Computed values

Calculations on Mg2ZnN2 in C2/m with optB88-vdW yield a unit cell volume (20 atoms) of 273.4 Å³. Calculations on NaSbSe2 in R-3m with PBEsol yield a unit cell volume (hexagonal axes, 12 atoms) of 304.0 Å³. Calculations on V2WC3 in Immm with r²SCAN yield a unit cell volume of 113.4 Å³ and a number of formula units Z of 2. Calculations on KTl$_{2}$Cu$_{2}$Br$_{7}$ in #139 with r2SCAN+rVV10 yield a unit cell volume (Z = 2) of 668.2 Å³. Calculations on PbF2 in Fm-3m with HSE06 yield a unit cell volume of 210.9 Å³ and a number of atoms in the cell of 12. Calculations on RbSr2As5 in Cmc21 with r2SCAN+rVV10 yield a conventional cell volume (32 atoms) of 892.5 Å³. With r²SCAN, we obtain for PdVSe4 in R-3m a cell volume (hexagonal axes) of 410.9 Å³ and a number of formula units Z of 3. With r²SCAN, we obtain for NaAg2PoF in P4/mmm a unit cell volume of 103.0 Å³ and a number of atoms in the cell of 5.